At the LAK level, tetragonal LuLaCa₄Ge₂N₂ in #123 ((1+1) SL) shows a density of states within about 0.4 eV of the Fermi energy of 0.053 states/eV per atom.
At the r2SCAN meta-GGA level, tetragonal intermetallic BaCaRhIn₂ in #123 shows an electric field gradient Vzz at Ba of -0.56 ×10²¹ V/m², a ηQ(Ba) of 0.00, a magnitude of the Ba quadrupole coupling constant of 3.19 MHz, a highest pure quadrupole resonance frequency of barium of 1.59 MHz, an electric field gradient Vzz at Ca of -5.66 ×10²¹ V/m² and a ηQ(Ca) of 0.00.
According to r²SCAN+D3(BJ)-ATM+SOC, tetragonal sodium magnesium bismuth oxide (NaMgBiO₄) in #82 (pressurized to 20 GPa) has a theoretical band gap of 0.8 eV.
According to r2SCAN meta-GGA, a (001) slab of orthorhombic lanthanum cobalt phosphide (LaCo₅P₃) in #63 (Co-terminated, with Co and P beneath and, on the other side, LaP-terminated, with Co beneath) has an averaged surface energy E_surf of 1.79 J m⁻² and a half the trace of the mean surface stress tensor (tensile positive) of 0.1 N/m.
At the r²SCAN+rVV10 with HSE06 band edges level, a silicon atom occupying a gallium lattice site in tetragonal GaInCuAgTe₄ in #82 (growth conditions giving the lowest defect formation energy) shows a formation energy with the Fermi level at midgap of 0.59 eV.
According to r2SCAN meta-GGA, hexagonal strontium ruthenium germanide (SrRuGe₃) in #194 has a DOS at EF of 0.17 per eV per atom.
At the HSE06 hybrid DFT level, tetragonal La₂O₆S in #121 shows a theoretical min. direct gap of 6.79 eV and a theoretical band gap with SOC of 6.73 eV. In the lab, La2O6S (monoclinic, C2/c) shows a band gap of 5.3 eV.
At the r²SCAN+rVV10 level, triclinic ScPSe₃S in #2 shows an electric field gradient Vzz at Sc of 1.61 ×10²¹ V/m², a ηQ(Sc) of 0.74, a magnitude of the Sc quadrupole coupling constant of 8.55 MHz, a highest pure quadrupole resonance frequency of scandium of 1.73 MHz, an electric field gradient Vzz at P of -1.28 ×10²¹ V/m² and a ηQ(P) of 0.44.
At the HSE06 hybrid DFT level, tetragonal LiBO₂ in #122 (remark: doubtful: it includes the strain energy of another functional's geometry) shows an E_form of -2.5 eV atom⁻¹. In experiments on LiBO2 (P21/c), the formation enthalpy is -1032.2 kJ/mol (298.15 K).
According to r2SCAN meta-GGA, LiSr2RuN4 in P21/m has a shortest Ru–N distance of 1.80 Å, a shortest Li–N distance of 1.97 Å and a shortest Sr–N distance of 2.60 Å.
At the r2SCAN meta-GGA level, tetragonal intermetallic Sc₂ZnGa₂ in #127 shows a mean Bader effective charge QB of Sc of 1.47 e, a mean Bader effective charge QB of Zn of -0.58 e and a mean Bader effective charge QB of Ga of -1.18 e.
According to MACE-MPA-0 (machine-learned potential), monoclinic GaInPAs in #8 (+1% uniaxial deformation along [001]) has a strain energy per atom of 0.611 meV atom⁻¹ and a tension-positive uniaxial stress of 0.775 GPa.
At the r²SCAN+U level, monoclinic calcium nickel oxide (Ca₆Ni₅O₁₅) in #4 shows a root-mean-square displacement of Ca along one axis at 0 K of 0.049 Å, a root-mean-square displacement of Ni along one axis at 0 K of 0.035 Å and a root-mean-square displacement of O along one axis at 0 K of 0.056 Å.
At the HSE06 hybrid DFT level, trigonal lithium hafnium fluoride (Li₂HfF₆) in #162 shows a high-frequency dielectric constant of 2.16, an optical index n of 1.47, a linear birefringence of 0.006, an optical reflectivity at photon energies below Eg of 0.036 and an electronic dipole polarizability of 6.52 Å³ per formula unit.
According to r²SCAN+rVV10, orthorhombic MoZnTeO₆ in #18 has a linear pressure coefficient of Eg of -41.7 meV/GPa, a theoretical hydrostatic deformation potential of the gap (dE_g/dlnV) of 2.66 eV, a theoretical volume deformation potential of the minimum direct band gap of 2.68 eV and a B of 63.8 GPa.
At the r2SCAN meta-GGA level, tetragonal YInAs₂O₈ in #119 shows a specific heat cv at 298 K of 0.457 kJ/(kg K).
According to r2SCAN meta-GGA, orthorhombic intermetallic Y₂InSn in #38 has a modulus of elasticity in shear of 39.9 GPa, a modulus of elasticity of 99.8 GPa, a Poisson ratio of 0.25, a ρ of 6.12 g/cm3, a B of 66.5 GPa and a universal anisotropic index of 0.80.
At the r2SCAN meta-GGA level, monoclinic Na₄K₂Ge₂O₇ in #4 shows a mean Bader effective charge QB of K of 0.84 e, a mean Bader effective charge QB of Na of 0.87 e, a mean Bader effective charge QB of Ge of 2.37 e and a mean Bader effective charge QB of O of -1.41 e.
According to r²SCAN+rVV10, GaS(0001) (P6₃/mmc)/GaSb(110) (F4̄3m) has an interfacial work of separation of 0.184 J m⁻², a minimum distance across the interface d_min of 3.61 Å and a potential step due to the interface dipole of -0.0179 eV.
At the r2SCAN meta-GGA level, orthorhombic Ni₃Se₄S₂ in #58 shows a theoretical min. direct gap of 0.33 eV.
According to r2SCAN meta-GGA, trigonal lanthanum gallium germanide (LaGaGe₂) in #164 has a volume-normalised absorption cross-section of a small spherical particle in water over 400–700 nm of 12 μm²/μm³ and a volume-normalised absorption cross-section of a small spherical particle in water over 700–1350 nm of 4.6 μm²/μm³.
At the HSE06 hybrid DFT level, orthorhombic barium dysprosium silver telluride (BaDyAgTe₃) in #63 (remark: 4f levels left out) shows a theoretical min. direct gap of 1.63 eV.
According to r²SCAN+rVV10, C22H32N4O4 in P-1 has a modulus of elasticity in shear of 5.6 GPa, a modulus of elasticity of 14.6 GPa, a Poisson ratio of 0.31, a ρ of 1.33 g/cm3, a B of 11.1 GPa and a universal anisotropic index of 3.1.
At the r²SCAN+rVV10 level, orthorhombic ZnSr₂AsP in #36 shows a 3d-projected electron count per Zn site in the occupied bands of 10, a barycentre of the filled part of the Zn 3d band referenced to the valence band edge Ev of -7.01 eV, a 4s-projected electron count per As site in the occupied bands of 1.8, a barycentre of the filled part of the As 4s band referenced to the valence band edge Ev of -10.23 eV, a 4p-projected electron count per As site in the occupied bands of 4.8 and a barycentre of the filled part of the As 4p band referenced to the valence band edge Ev of -1.82 eV.